Simulation summary

r2SCAN+rVV10 with HSE06 band edges gives N substituting for S in Ba₂TiS₄ (No. 11) (Wyckoff 4f, x = -0.01, y = 0.01, z = 0.72) a transition level above valence band (+2/+1) of 0.21 eV, a transition level below conduction band (+2/+1) of 3.09 eV, a transition level above valence band (+1/-1) of 1.03 eV and a transition level below conduction band (+1/-1) of 2.27 eV.